HSE gives Au vacancy in AuInS in P21/c an ε(+/−) − Ev of 0.65 eV and an Ec − ε(+/−) of 0.73 eV.